| formula | symmetry | functional | gap slope with pressure [meV/GPa] | calculated gap slope with log volume [eV] | calculated least direct gap slope with log volume [eV] | hydrostatic bulk modulus [GPa] |
|---|---|---|---|---|---|---|
| K₂SbF₅ | Cmcm, orthorhombic | r2SCAN | 4.4 | -0.09 | -0.20 | 20.9 |
| CdBeSe2 | Pmc21 | r2SCAN | 42.4 | -2.63 | -2.63 | 62.0 |